* BiOCl/WSTe heterobilayer: HSE06 with r2SCAN's spin-orbit shift (remark: unreliable, as it has next to no gap) theoretical Eg(WSTe) 1.65 eV, theoretical Eg(BiOCl) 3.51 eV
* Mg2MnF6 (P-31m, #162), at a temperature of 600 K: r2SCAN+U upper cut-off frequency enclosing 50% of the integrated spectral thermal conductivity κ(ω) 90 1/cm, upper cut-off frequency enclosing 90% of the integrated spectral thermal conductivity κ(ω) 257 1/cm